DFT results

* BaMnCu$_2$ in P4/mmm: SevenNet-l3i5 (machine-learned potential) unit-cell volume 79.09 Å³, number of atoms in the cell 4
* FrAsSe$_3$ in P2$_1$: DFT (PBEsol) unit cell volume 336.3 Å³, number of atoms in the cell 10, volume per atom 33.63 Å³
* Sr2Sn4Te5S in C2/m: DFT (PBEsol) volume of the conventional unit cell (24 atoms) 757.4 Å³
* SrAl in Cmcm: DFT (r2SCAN) unit cell volume (8 atoms) 271.3 Å³, volume per atom 33.91 Å³
* Ca$_4$Mg$_3$Zn$_8$Os(CO$_3$)$_{16}$ in R$\bar{3}$: HSEsol volume of the conventional unit cell (hexagonal axes, Z = 3) 2350 Å³, volume per atom 9.790 Å³
* TaRh$_2$Pd in P4/mmm: DFT (r2SCAN) unit cell volume 58.64 Å³, number of atoms in the cell 4
* La$_3$Ga$_2$Si in Pnma: DFT (r2SCAN) volume of the conventional unit cell (Z = 4) 671.0 Å³
* CoPd$_4$Ni$_2$Cu in P4mm: SevenNet-0 (machine-learned potential) unit cell volume 108.1 Å³, number of formula units Z 1
* Hf$_3$S$_2$Se$_2$Te$_2$ in C2/m: rev-vdW-DF2 unit cell volume (18 atoms) 481.0 Å³
* ZnC2Se2 in Pc: PET-OMAD-S (machine-learned potential) unit cell volume 151.0 Å³, number of atoms in the cell 10
* L12 Ni$_3$Pd in Pm$\bar{3}$m: DFT (r2SCAN) unit cell volume 46.96 Å³, number of formula units Z 1, volume per atom 11.74 Å³
* Mg4HfTiS8 in P2221: MACE-MPA-0+D3(BJ) (machine-learned potential) conventional cell volume 568.8 Å³, number of formula units Z 2